Calculated properties

compound	space group	method	remark	E_form [eV per atom]
Sr3CuFe2O9	P-3m1	r²SCAN+U	-	-2.02
Zr2Se3	P-31c	r2SCAN meta-GGA	-	-1.57
Hg2OsF8	P-1	r2SCAN meta-GGA	-	-1.73
CuPO2	I-42d	MACE-MPA-0 (machine-learned potential)	-	-0.41
RuOF2	Immm	r²SCAN+rVV10	-	-1.65
LaRhAg	Cmcm	r2SCAN meta-GGA	-	-0.49
BaScCuS3	Cmcm	BLYP	doubtful: it includes the strain energy of another functional's geometry	-1.81
Sc5YN6	P2/m	r2SCAN meta-GGA	-	-2.15